Simulation summary

SG4 predicts that orthorhombic ScHfIr2 in No. 71 has a unit-cell volume (8 atoms) of 133.1 Å³.